At the DFT-r2SCAN level, Sc3ZrRh (C2/m) shows an E_hull of 67 meV per atom, a crystal binding energy relative to isolated atoms of 5.03 eV/atom, a DOS at E_F of 0.94 per eV per atom, a bare electronic specific heat coefficient γ of 11.10 mJ/(mol K²) and a density of 5.19 g/cm3.
At the DFT-r2SCAN level, CrRuGa (I4mm) shows an E_hull of 72 meV per atom, a crystal binding energy relative to isolated atoms of 4.37 eV/atom, a DOS at E_F of 0.58 per eV per atom, a bare electronic specific heat coefficient γ of 4.14 mJ/(mol K²) and a density of 9.09 g/cm3.
At the DFT-r2SCAN level, GaIrV4C2 (P-6m2) shows an E_hull of 1 meV per atom, a crystal binding energy relative to isolated atoms of 6.10 eV/atom, a DOS at E_F of 0.51 per eV per atom, a bare electronic specific heat coefficient γ of 9.60 mJ/(mol K²), a density of 8.81 g/cm3 and a formation energy with SOC of -0.612 eV/atom.
According to DFT-r2SCAN, LaCoGa2 (Cmmm) has an E_hull of 101 meV per atom, a crystal binding energy relative to isolated atoms of 4.10 eV/atom, a DOS at E_F of 0.58 per eV per atom, a bare electronic specific heat coefficient γ of 5.44 mJ/(mol K²) and a density of 7.01 g/cm3.
According to DFT-r2SCAN, CrAs4 (C2/c) has an E_hull of 59 meV per atom, a crystal binding energy relative to isolated atoms of 3.10 eV/atom, a DOS at E_F of 0.37 per eV per atom, a bare electronic specific heat coefficient γ of 4.35 mJ/(mol K²) and a density of 5.79 g/cm3.
According to DFT-r2SCAN, LaRu2RhGa4 (R-3m) has an E_hull of 88 meV per atom, a crystal binding energy relative to isolated atoms of 4.69 eV/atom, a DOS at E_F of 0.69 per eV per atom, a bare electronic specific heat coefficient γ of 13.12 mJ/(mol K²) and a density of 8.67 g/cm3.
At the r²SCAN+rVV10 level, PuCe3K3S8 (R-3m) shows a crystal binding energy relative to isolated atoms of 5.01 eV/atom, a DOS at E_F of 1.00 per eV per atom, a bare electronic specific heat coefficient γ of 35.6 mJ/(mol K²), a density of 3.96 g/cm3 and a formation energy with SOC of -2.075 eV/atom.
According to DFT-r2SCAN, YNb3S6 (P63/mcm) has a heat capacity at constant volume (50 K) of 31 J/(mol K), a heat capacity at constant volume (100 K) of 99 J/(mol K), a heat capacity at constant volume (200 K) of 185 J/(mol K), a heat capacity at constant volume (298 K) of 216 J/(mol K), a heat capacity at constant volume (600 K) of 241 J/(mol K) and a heat capacity at constant volume (1000 K) of 246 J/(mol K).